Simulation summary

1. ordered Fe₃Sn₀.₅Ge₀.₅ in P4/mmm: r2SCAN volume of the unit cell 105.3 Å³, number of atoms in the cell 8
2. SnZn3O4 in P3m1: AM05 cell volume V (Z = 1) 107.3 Å³
3. ScPdAs in F-43m: SCAN cell volume 224.3 Å³, number of atoms in the cell 12, volume per atom 18.69 Å³
4. LaCu₅Si in Pnma: r2SCAN unit-cell volume (28 atoms) 424.8 Å³
5. CrB-type VB in Cmcm: HISS unit cell volume 69.37 Å³, number of formula units Z 4
6. CsCu2H3 in Cmcm: r2SCAN unit-cell volume (24 atoms) 415.7 Å³
7. Tl₂GeSe₃ in P1̄: r2SCAN+rVV10 unit cell volume 349.1 Å³, number of formula units Z 2
8. IrCuAl₂ in P4/mmm: PBE cell volume V (Z = 1) 54.21 Å³